Computed values

We ran r²SCAN+rVV10 on MgZnBr4 (space group C2/m, #12) and found that its unit-cell volume is 308.4 Å³, its number of atoms in the cell is 12 and its volume per atom is 25.70 Å³. When Mg3O2(OH)2 (space group P-3m1) is calculated with r²SCAN+rVV10, the unit-cell volume is 152.3 Å³, the number of atoms in the cell is 18 and the volume per atom is 8.460 Å³.